Calculated properties

crystal	space group	functional	remark	result	observed
TlBa₂Sr₂V₃O₁₂	No. 166	r2SCAN	-	mass density 5.30 g/cm^3; energy relative to competing phases 12 meV atom⁻¹; cohesive energy 5.83 eV per atom	-
Au2Si3Bi	P1	r2SCAN	-	mass density 8.56 g/cm^3; energy relative to competing phases 49 meV atom⁻¹; cohesive energy 3.81 eV per atom; electronic density of states at the Fermi level N(E_F) 0.18 per eV per atom	-
amorphous Si60Al40 oxynitride with 5% N	-	r2SCAN+rVV10	a learned potential made the glass	ρ 2.52 g/cm^3	-
Ir₂Zn₂Sb	No. 54	r2SCAN	-	mass density 12.92 g/cm^3; energy relative to competing phases 181 meV atom⁻¹; cohesive energy 4.06 eV per atom; electronic density of states at the Fermi level N(E_F) 0.35 per eV per atom	-
ScNbC₂	No. 166	r2SCAN	-	mass density 5.709 g/cm^3; mean NN distance 2.253 Å; unit-cell parameter a 3.202 Å; unit-cell parameter c 15.91 Å; ⟨d_NN⟩ (Sc site, 6-fold coordination) 2.321 Å	-
Sr₃Ag₂In₃	No. 63	r2SCAN	-	mass density 5.78 g/cm^3; energy relative to competing phases 37 meV atom⁻¹; cohesive energy 2.74 eV per atom; electronic density of states at the Fermi level N(E_F) 0.66 per eV per atom	-
MgTi	No. 67	r2SCAN	-	mass density 3.08 g/cm^3; energy relative to competing phases 28 meV atom⁻¹; cohesive energy 3.17 eV per atom; electronic density of states at the Fermi level N(E_F) 0.50 per eV per atom	-
La₂In₂Si	No. 63	r2SCAN	-	mass density 6.27 g/cm^3	-
Sr₇Y₅Os₄O₂₄	No. 1	r2SCAN	-	mass density 6.70 g/cm^3; energy relative to competing phases 38 meV atom⁻¹; cohesive energy 6.11 eV per atom; electronic density of states at the Fermi level N(E_F) 0.10 per eV per atom	-
Ba₄As₂Te	No. 122	r2SCAN	-	mass density 5.23 g/cm^3; energy relative to competing phases -33 meV atom⁻¹; cohesive energy 3.90 eV per atom	-
cubic stannous tungstate	-	r2SCAN+U	-	mass density 6.09 g/cm^3	-
Ca₂Hg₇	No. 164	r2SCAN	-	mass density 11.20 g/cm^3; energy relative to competing phases 26 meV atom⁻¹; cohesive energy 1.18 eV per atom; electronic density of states at the Fermi level N(E_F) 0.30 per eV per atom	-
BiSb₃Te₆	No. 160	r2SCAN+rVV10	-	mass density 6.66 g/cm^3; energy relative to competing phases -3 meV atom⁻¹; cohesive energy 2.76 eV per atom	-
Heusler Fe₂TiGa	-	r2SCAN+rVV10	-	mass density 7.28 g/cm^3; energy relative to competing phases 103 meV atom⁻¹; cohesive energy 4.65 eV per atom; electronic density of states at the Fermi level N(E_F) 1.40 per eV per atom	-
amorphous Hf34Si34Ta32 oxide	-	r2SCAN+rVV10	a learned potential made the glass	ρ 6.151 g/cm^3; Young's modulus (Y) 86.974 GPa; average cation coordination 5.142; mean nearest-neighbour bond distance 1.915 Å; ΔE_f -3.200 eV per atom	-
ferrous oxide	No. 71	r2SCAN+U	-	mass density 5.84 g/cm^3	FeO (wüstite, Fm-3m): density = 5.7 g/cm³
SrAg₂SiSe₄	No. 121	r2SCAN+rVV10	-	mass density 5.47 g/cm^3; energy relative to competing phases 6 meV atom⁻¹; cohesive energy 3.85 eV per atom	-
Ge–As–Se–S glass (5 at.% Ge, 22 at.% As, 51 at.% Se and 22 at.% S)	-	r2SCAN+rVV10	a learned potential made the glass	ρ 3.840 g/cm^3; Young's modulus (Y) 13.219 GPa; ⟨CN⟩ 2.323; mean nearest-neighbour bond distance 2.345 Å; ΔE_f -0.032 eV per atom	-
cryolite-type sodium hexafluoronickelate(III)	-	r2SCAN	-	mass density 3.39 g/cm^3; energy relative to competing phases -5 meV atom⁻¹; cohesive energy 3.95 eV per atom	-
Cu₂Nb₂SeS₅	No. 8	r2SCAN	-	mass density 5.426 g/cm^3; mean NN distance 2.408 Å; unit-cell parameter a 12.59 Å; unit-cell parameter b 3.433 Å; unit-cell parameter c 7.822 Å; β (conventional cell) 90.16 deg	-
InRe₃N₆	No. 182	r2SCAN	-	mass density 10.63 g/cm^3	-
Rb2Ti2O5	C2/m	r2SCAN	-	mass density 3.85 g/cm^3; energy relative to competing phases -12 meV atom⁻¹; cohesive energy 5.69 eV per atom	-
KThAsSe	No. 160	r2SCAN	-	mass density 5.55 g/cm^3; energy relative to competing phases 38 meV atom⁻¹; cohesive energy 4.63 eV per atom	-
2H-tungsten telluride	-	r2SCAN+rVV10	-	mass density 9.46 g/cm^3; energy relative to competing phases 30 meV atom⁻¹; cohesive energy 4.55 eV per atom	WTe2 (orthorhombic, Pmn21): density = 9.44 g/cm³